Computed values

r2SCAN+rVV10 gives amorphous Si62Ge24B14 oxide (remark: a learned potential made the glass; this method failed its lab check; its conductivities tend to be low) an AF thermal conductivity at 100 K of 0.396 W m-1 K-1, an AF thermal conductivity at 150 K of 0.522 W m-1 K-1, an AF thermal conductivity at 200 K of 0.604 W m-1 K-1, an AF thermal conductivity at 250 K of 0.662 W m-1 K-1, an AF thermal conductivity at 400 K of 0.765 W m-1 K-1 and an AF thermal conductivity at 500 K of 0.804 W m-1 K-1. r2SCAN+rVV10 predicts that amorphous Al78La22 oxide (remark: a learned potential made the glass; this method failed its lab check; its conductivities tend to be low) has an AF thermal conductivity at 100 K of 0.434 W m-1 K-1, an AF thermal conductivity at 150 K of 0.651 W m-1 K-1, an AF thermal conductivity at 200 K of 0.814 W m-1 K-1, an AF thermal conductivity at 250 K of 0.934 W m-1 K-1, an AF thermal conductivity at 400 K of 1.13 W m-1 K-1 and an AF thermal conductivity at 500 K of 1.20 W m-1 K-1. r2SCAN+rVV10 predicts that glassy Sb21S65Te14 (remark: a learned potential made the glass; this method failed its lab check; its conductivities tend to be low) has an AF thermal conductivity at 100 K of 0.147 W m-1 K-1, an AF thermal conductivity at 150 K of 0.160 W m-1 K-1, an AF thermal conductivity at 200 K of 0.166 W m-1 K-1, an AF thermal conductivity at 250 K of 0.169 W m-1 K-1, an AF thermal conductivity at 400 K of 0.173 W m-1 K-1 and an AF thermal conductivity at 500 K of 0.174 W m-1 K-1. r2SCAN+rVV10 gives amorphous Ge50As17Se24Te9 (remark: a learned potential made the glass; this method failed its lab check; its conductivities tend to be low) an AF thermal conductivity at 100 K of 0.181 W m-1 K-1, an AF thermal conductivity at 150 K of 0.194 W m-1 K-1, an AF thermal conductivity at 200 K of 0.200 W m-1 K-1, an AF thermal conductivity at 250 K of 0.203 W m-1 K-1, an AF thermal conductivity at 400 K of 0.206 W m-1 K-1 and an AF thermal conductivity at 500 K of 0.207 W m-1 K-1. r2SCAN+rVV10 predicts that amorphous Zr45Sr33Al17La5 oxynitride with 38% N (remark: a learned potential made the glass; this method failed its lab check; its conductivities tend to be low) has an AF thermal conductivity at 100 K of 0.404 W m-1 K-1, an AF thermal conductivity at 150 K of 0.532 W m-1 K-1, an AF thermal conductivity at 200 K of 0.621 W m-1 K-1, an AF thermal conductivity at 250 K of 0.683 W m-1 K-1, an AF thermal conductivity at 400 K of 0.782 W m-1 K-1 and an AF thermal conductivity at 500 K of 0.812 W m-1 K-1. r2SCAN+rVV10 gives glassy 75.4SiO2–9.3P2O5–15.3CaO (mol%) (remark: a learned potential made the glass; this method failed its lab check; its conductivities tend to be low) an AF thermal conductivity at 600 K of 0.992 W m-1 K-1. r2SCAN+rVV10 gives glassy 67.5HfO2–22.5Al2O3–9.9La2O3 (mol%) (remark: a learned potential made the glass; this method failed its lab check; its conductivities tend to be low) an AF thermal conductivity at 600 K of 0.957 W m-1 K-1. r2SCAN+rVV10 predicts that amorphous Ga7Se93 (remark: a learned potential made the glass; this method failed its lab check; its conductivities tend to be low) has an AF thermal conductivity at 100 K of 0.129 W m-1 K-1, an AF thermal conductivity at 150 K of 0.135 W m-1 K-1, an AF thermal conductivity at 200 K of 0.138 W m-1 K-1, an AF thermal conductivity at 250 K of 0.139 W m-1 K-1, an AF thermal conductivity at 400 K of 0.141 W m-1 K-1 and an AF thermal conductivity at 500 K of 0.141 W m-1 K-1. r2SCAN+rVV10 predicts that glassy Si0.65La0.35O0.644N0.787 (remark: a learned potential made the glass; this method failed its lab check; its conductivities tend to be low) has an AF thermal conductivity at 600 K of 0.868 W m-1 K-1. r2SCAN+rVV10 gives glassy Hf0.52Sc0.48O0.704N0.704 (remark: a learned potential made the glass; this method failed its lab check; its conductivities tend to be low) an AF thermal conductivity at 100 K of 0.406 W m-1 K-1, an AF thermal conductivity at 150 K of 0.572 W m-1 K-1, an AF thermal conductivity at 200 K of 0.698 W m-1 K-1, an AF thermal conductivity at 250 K of 0.788 W m-1 K-1, an AF thermal conductivity at 400 K of 0.933 W m-1 K-1 and an AF thermal conductivity at 500 K of 0.978 W m-1 K-1. r2SCAN+rVV10 gives amorphous Si95Mg5 oxide (remark: a learned potential made the glass; this method failed its lab check; its conductivities tend to be low) an AF thermal conductivity at 600 K of 1.16 W m-1 K-1. r2SCAN+rVV10 gives glassy 61.2HfO2–25Al2O3–13.7ZnO (mol%) (remark: a learned potential made the glass; this method failed its lab check; its conductivities tend to be low) an AF thermal conductivity at 100 K of 0.370 W m-1 K-1, an AF thermal conductivity at 150 K of 0.541 W m-1 K-1, an AF thermal conductivity at 200 K of 0.678 W m-1 K-1, an AF thermal conductivity at 250 K of 0.781 W m-1 K-1, an AF thermal conductivity at 400 K of 0.954 W m-1 K-1 and an AF thermal conductivity at 500 K of 1.01 W m-1 K-1. r2SCAN+rVV10 predicts that glassy Si28Ge19Se40S13 (remark: a learned potential made the glass; this method failed its lab check; its conductivities tend to be low) has an AF thermal conductivity at 100 K of 0.153 W m-1 K-1, an AF thermal conductivity at 150 K of 0.168 W m-1 K-1, an AF thermal conductivity at 200 K of 0.176 W m-1 K-1, an AF thermal conductivity at 250 K of 0.180 W m-1 K-1, an AF thermal conductivity at 400 K of 0.186 W m-1 K-1 and an AF thermal conductivity at 500 K of 0.187 W m-1 K-1. r2SCAN+rVV10 gives glassy 47.1In2O3–52.9ZnO (mol%) (remark: a learned potential made the glass; this method failed its lab check; its conductivities tend to be low) an AF thermal conductivity at 100 K of 0.478 W m-1 K-1, an AF thermal conductivity at 150 K of 0.621 W m-1 K-1, an AF thermal conductivity at 200 K of 0.717 W m-1 K-1, an AF thermal conductivity at 250 K of 0.781 W m-1 K-1, an AF thermal conductivity at 400 K of 0.876 W m-1 K-1 and an AF thermal conductivity at 500 K of 0.903 W m-1 K-1. r2SCAN+rVV10 predicts that glassy 53.2SnO2–15.6In2O3–31.2ZrO2 (mol%) (remark: a learned potential made the glass; this method failed its lab check; its conductivities tend to be low) has an AF thermal conductivity at 100 K of 0.445 W m-1 K-1, an AF thermal conductivity at 150 K of 0.608 W m-1 K-1, an AF thermal conductivity at 200 K of 0.723 W m-1 K-1, an AF thermal conductivity at 250 K of 0.804 W m-1 K-1, an AF thermal conductivity at 400 K of 0.930 W m-1 K-1 and an AF thermal conductivity at 500 K of 0.968 W m-1 K-1. r2SCAN+rVV10 gives glassy 53.8GeO2–38.7PbO–7.5Al2O3 (mol%) (remark: a learned potential made the glass; this method failed its lab check; its conductivities tend to be low) an AF thermal conductivity at 100 K of 0.266 W m-1 K-1, an AF thermal conductivity at 150 K of 0.340 W m-1 K-1, an AF thermal conductivity at 200 K of 0.388 W m-1 K-1, an AF thermal conductivity at 250 K of 0.421 W m-1 K-1, an AF thermal conductivity at 400 K of 0.475 W m-1 K-1 and an AF thermal conductivity at 500 K of 0.492 W m-1 K-1. r2SCAN+rVV10 gives amorphous In66Ga34 oxide (remark: a learned potential made the glass; this method failed its lab check; its conductivities tend to be low) an AF thermal conductivity at 100 K of 0.450 W m-1 K-1, an AF thermal conductivity at 150 K of 0.587 W m-1 K-1, an AF thermal conductivity at 200 K of 0.681 W m-1 K-1, an AF thermal conductivity at 250 K of 0.746 W m-1 K-1, an AF thermal conductivity at 400 K of 0.845 W m-1 K-1 and an AF thermal conductivity at 500 K of 0.874 W m-1 K-1. r2SCAN+rVV10 predicts that glassy Sb19As12Te38Se31 (remark: a learned potential made the glass; this method failed its lab check; its conductivities tend to be low) has an AF thermal conductivity at 100 K of 0.135 W m-1 K-1, an AF thermal conductivity at 150 K of 0.141 W m-1 K-1, an AF thermal conductivity at 200 K of 0.143 W m-1 K-1, an AF thermal conductivity at 250 K of 0.144 W m-1 K-1, an AF thermal conductivity at 400 K of 0.145 W m-1 K-1 and an AF thermal conductivity at 500 K of 0.145 W m-1 K-1. r2SCAN+rVV10 predicts that glassy 24.2Al2O3–31.1BaO–24.8ZrO2–19.9SiO2 (mol%) (remark: a learned potential made the glass; this method failed its lab check; its conductivities tend to be low) has an AF thermal conductivity at 100 K of 0.347 W m-1 K-1, an AF thermal conductivity at 150 K of 0.473 W m-1 K-1, an AF thermal conductivity at 200 K of 0.562 W m-1 K-1, an AF thermal conductivity at 250 K of 0.626 W m-1 K-1, an AF thermal conductivity at 400 K of 0.731 W m-1 K-1 and an AF thermal conductivity at 500 K of 0.765 W m-1 K-1.